First-principles data

crystal; symmetry; functional; isochoric heat capacity (50 K) [J/(mol K)]; isochoric heat capacity (100 K) [J/(mol K)]; isochoric heat capacity (200 K) [J/(mol K)]; isochoric heat capacity (298 K) [J/(mol K)]; isochoric heat capacity (600 K) [J/(mol K)]; isochoric heat capacity (1000 K) [J/(mol K)]
zircon-type thulium(III) phosphate (TmPO4); -; r2SCAN; 13.2; 39.6; 76.2; 98.4; 129.6; 141.6
scheelite-type LiBiF4; -; r2SCAN; 29.4; 68.4; 113.4; 130.8; 144.6; 147.6
Gd2CuO4 (gadolinium copper oxide); Cmce; r2SCAN; 26.6; 66.5; 119.7; 144.2; 165.9; 171.5
Al1 Au1 Te2; Ibam; r2SCAN+rVV10; 47.2; 70.4; 88.8; 94.4; 98.4; 99.2